Compound; Space group; Case; Functional; Longest N–neighbour distance in the first coordination sphere [angstrom]; Relative change in volume ΔV/V_0 [%]
GaAl₃N₃As; Cm; at p = 8 GPa; DFT-r2SCAN; 2.077; -5.121
MgCN2; Pnma; at 6 GPa; DFT-r2SCAN; 1.227; -5.629